Computed values

Pd3Ag4Au4 (Amm2, no. 38) was studied in DFT (r2SCAN), where its mean Bader basin volume V_Bader of Pd equals 16.3 Å^3, its mean Bader basin volume V_Bader of Ag equals 16.4 Å^3 and its mean Bader basin volume V_Bader of Au equals 19.6 Å^3.
Hf2Fe3Co (R-3m, no. 166) was studied in r2SCAN + SOC, where its MAE/V equals 3.48 MJ/m³, its MAE equals 0.47 meV per magnetic atom, its magnetocrystalline anisotropy field μ₀H_A equals 9.1 T, its magnetic hardness parameter κ equals 2.17, its upper limit of the energy product equals 184 kJ/m³ and its spin-only saturation magnetization μ₀M_s equals 0.96 T.
Within DFT (r2SCAN), YZnIn (Imm2) is found to have an electronic DOS at the Fermi energy of 0.46 per eV per atom.
Ag2InAuSn2 (P-4m2, no. 115) was studied in DFT (PBEsol), where its V/N equals 22.8 A^3/atom.
Within hybrid DFT (HSE06), Zr_Mg in MgO is found to have a PL FWHM (300 K, hole capture, initial charge +1) of 0.79 eV.
Within DFT-LDA, C6H4Br2S (P2_1/c, no. 14) (pressurized to 0.5 GPa) is found to have a directionally averaged hole effective mass (harmonic mean) of 2.243 m_e.
YPd4Sn3 (Pm) was studied in DFT (r2SCAN), where its reflectance at a wavelength of 450 nm equals 49 %, its reflectance at a wavelength of 550 nm equals 57 %, its reflectance at a wavelength of 633 nm equals 62 % and its reflectance at a wavelength of 650 nm equals 63 %.
Within DFT (r2SCAN), Mn5B6 (Cmmm, no. 65) is found to have a bulk modulus of 246 GPa.